DFT results

crystal, symmetry, theory, remark, net magnetic moment [μB per formula unit]
In2(CN2)3, "R-3c, No. 167", r2SCAN, -, 0.00
MnHg3, P4/mmm, RPBE, -, 0.00
SrScS2, "R-3m, No. 166", r2SCAN, -, 0.00
TiWAl10, P312, HSE06, another spin order may be lower, 1.27
ErCoGa, "Pnma, No. 62", PBEsol, 4f moments left out, 0.00
SrNpS2, "R-3m, No. 166", r2SCAN, -, 0.00
Pd4AuB, "C2/c, No. 15", r2SCAN, -, 0.00
KNa2TiCl6, P1, r2SCAN+U+rVV10, -, 1.0
LaBrCl2, "P21/m, No. 11", r2SCAN+rVV10, -, 0.00
AuSi2P3, "Cc, No. 9", r2SCAN, -, 0.00
rock-salt niobium carbide, -, HSE06+D3, -, 0.00
bismuth selenide (Bi2Se3), "R-3c, No. 167", r2SCAN, -, 0.00
La3NdTe4Cl4, "Fmm2, No. 42", HSE06, another spin order may be lower, 3.0
Na2HfTe3, C2/m, r2SCAN, -, 0.00
Fe5Ni3, "Cmmm, No. 65", r2SCAN, -, 16.50
NdNiAl4, Cmcm, r2SCAN, 4f moments left out, 0.00
YCuSi2, "Cmcm, No. 63", r2SCAN, -, 0.00
BaMg5P4, P-3m1, r2SCAN, -, 0.00
SrCu4Zn8, "I4/mmm, No. 139", r2SCAN, -, 0.00
PuNi5, "P6/mmm, No. 191", r2SCAN+SOC, "doubtful: the run may have ended in a false, metastable or unconverged electronic or spin state", 5.91
Cr3B4, "Immm, No. 71", r2SCAN+rVV10, in its own antiferromagnetic order, 0.00
orthorhombic copper germanate, -, r2SCAN, -, 0.00
Ba2SmMgN3, "P21/m, No. 11", r2SCAN, 4f moments left out, 0.00
MgTaVRh3Sb3, "Cm, No. 8", SCAN, -, 0.00